Computed values

- WReO6 [P4/mmm, tetragonal]: r²SCAN theoretical bandgap energy 0.00 eV
- Na2MnCo2 [Immm]: r²SCAN volume per atom 19.8 Å³ per atom
- Pm-3m SrTiO3(110) on P21/m TiS3(10-1): r2SCAN+rVV10 with HSE06 band edges VBO (SrTiO3 relative to TiS3) -1.77 eV, CBO (SrTiO3 relative to TiS3) 0.480 eV
- Zr4CoPt3Ge4 [Pm, monoclinic]: r²SCAN DOS within ~0.4 eV of E_F 0.486 states/eV per atom